Simulation summary

We ran r2SCAN+rVV10 on B2F6Hg (space group No. 15) and found that its E_hull is 72 meV atom⁻¹, its E_coh is 4.68 eV per atom, its volumetric mass density is 3.66 g/cc and its DFT+SOC formation energy is -2.598 eV per atom.

When KCmSiSe4 (space group No. 4) is calculated with r2SCAN+rVV10, the E_hull is 0.0 meV atom⁻¹, the E_coh is 4.34 eV per atom, the volumetric mass density is 5.36 g/cc, the total magnetization is 0.00 μB per formula unit and the DFT+SOC formation energy is -1.372 eV per atom.

When CaCoLaY2 (space group No. 123) is calculated with r2SCAN, the E_hull is 74 meV atom⁻¹, the E_coh is 3.77 eV per atom and the volumetric mass density is 4.33 g/cc.

We ran r2SCAN on B2BaSe6 (space group No. 64) and found that its E_hull is 4 meV atom⁻¹, its E_coh is 3.98 eV per atom and its volumetric mass density is 4.55 g/cc.

We ran r2SCAN+rVV10 on C11H20Cl3NO3 (space group No. 4) and found that its E_hull is 174 meV atom⁻¹, its E_coh is 4.26 eV per atom and its volumetric mass density is 1.47 g/cc.

We ran r2SCAN on AuNaO (space group No. 139) and found that its E_hull is 3 meV atom⁻¹, its E_coh is 3.38 eV per atom, its volumetric mass density is 7.75 g/cc and its DFT+SOC formation energy is -0.929 eV per atom.

When Br8In3K3Pb (space group No. 166) is calculated with r2SCAN+rVV10, the E_hull is 53 meV atom⁻¹, the E_coh is 2.96 eV per atom, the volumetric mass density is 3.87 g/cc and the DFT+SOC formation energy is -1.228 eV per atom.

When C10H8I2N2Zn (space group C2/c) is calculated with r2SCAN+rVV10, the E_hull is 187 meV atom⁻¹, the E_coh is 4.88 eV per atom, the volumetric mass density is 2.49 g/cc and the DFT+SOC formation energy is -0.101 eV per atom.

We ran r2SCAN+rVV10 on C12H8CuN2O4 (space group No. 9) and found that its E_hull is 248 meV atom⁻¹, its E_coh is 5.31 eV per atom and its volumetric mass density is 1.56 g/cc.

We ran r2SCAN+rVV10 on FrK2TaTe4 (space group No. 121) and found that its E_hull is 15 meV atom⁻¹, its volumetric mass density is 4.94 g/cc and its DFT+SOC formation energy is -0.920 eV per atom.

We ran r2SCAN+rVV10 on Al(OH)2Br·2H2O (space group C2/c) and found that its E_hull is 3 meV atom⁻¹, its E_coh is 4.05 eV per atom and its volumetric mass density is 2.28 g/cc.

When O12Tl6W (space group No. 148) is calculated with r2SCAN, the E_hull is 0.0 meV atom⁻¹, the E_coh is 3.98 eV per atom, the volumetric mass density is 10.27 g/cc and the DFT+SOC formation energy is -1.073 eV per atom.

When Al3Cs2F12K (space group No. 166) is calculated with r2SCAN, the E_hull is 0.0 meV atom⁻¹, the E_coh is 4.97 eV per atom and the volumetric mass density is 3.77 g/cc.

When RbFe3(CO3)4 (space group C2) is calculated with r2SCAN+U, the E_hull is 54 meV atom⁻¹ and the volumetric mass density is 3.69 g/cc.

We ran r2SCAN on FNa3O4W (space group No. 62) and found that its E_hull is 19 meV atom⁻¹, its E_coh is 5.06 eV per atom, its volumetric mass density is 4.17 g/cc and its DFT+SOC formation energy is -2.451 eV per atom.

We ran r2SCAN on BBaF5 (space group No. 38) and found that its E_hull is 18 meV atom⁻¹, its E_coh is 5.44 eV per atom and its volumetric mass density is 4.20 g/cc.

When Tl2MgMnCl6 (space group P21/c) is calculated with r2SCAN+U+rVV10, the E_hull is 13 meV atom⁻¹, the volumetric mass density is 4.76 g/cc and the DFT+SOC formation energy is -1.580 eV per atom.

When FeO12P3Sr2 (space group No. 15) is calculated with r2SCAN+U, the E_hull is 133 meV atom⁻¹ and the volumetric mass density is 3.71 g/cc.

We ran r2SCAN+rVV10 on UO2(NO3)2·6H2O (space group No. 36) and found that its E_hull is 0.0 meV atom⁻¹, its E_coh is 4.08 eV per atom, its volumetric mass density is 3.02 g/cc and its DFT+SOC formation energy is -1.207 eV per atom. Experiment gives it a density of 2.807 g/cm³ and a formation enthalpy of -3197.8 kJ/mol for UO2(NO3)2(H2O)6 (298 K).

We ran r2SCAN+rVV10 on PuRb2S4Y (space group No. 10) and found that its E_hull is 2 meV atom⁻¹, its E_coh is 4.82 eV per atom, its volumetric mass density is 4.74 g/cc and its DFT+SOC formation energy is -2.057 eV per atom.

When Br4InNp (space group No. 15) is calculated with r2SCAN+U, the E_hull is 47 meV atom⁻¹ and the volumetric mass density is 4.90 g/cc.

When F6InTa (space group No. 225) is calculated with r2SCAN, the E_hull is 27 meV atom⁻¹, the E_coh is 5.06 eV per atom, the volumetric mass density is 3.31 g/cc and the DFT+SOC formation energy is -3.100 eV per atom.

We ran r2SCAN+rVV10 on C12H14Cl2N2OS (space group P-1) and found that its E_hull is 233 meV atom⁻¹, its E_coh is 4.65 eV per atom and its volumetric mass density is 1.51 g/cc.

When CrMoO6Y (space group No. 163) is calculated with r2SCAN+U, the E_hull is 47 meV atom⁻¹ and the volumetric mass density is 5.08 g/cc.